First-principles data

diamond-cubic germanium (space group Fd3̄m)
functional: PBE
volume of the conventional unit cell: 191.9 Å³
number of atoms in the cell: 8